Computed values

Task: estimate the SevenNet-0 (machine-learned potential) result for rock-salt HfN.
Answer: cell volume 93.41 Å³ and number of formula units Z 4

Q: What does GGA-PBEsol give for Pb4TeSSe2 [I4/mmm]?
A: The cell volume is 464.4 Å³, the number of atoms in the cell is 16 and the volume per atom is 29.02 Å³.

Q: What does PET-OMat-S+D3(BJ) (machine-learned potential) give for AgGaTe2 [P21/c]?
A: The cell volume is 467.4 Å³ and the number of formula units Z is 4.

Task: estimate the PET-OMAD-S (machine-learned potential) result for PdAu [P-3m1].
Answer: cell volume (Z = 2) 63.12 Å³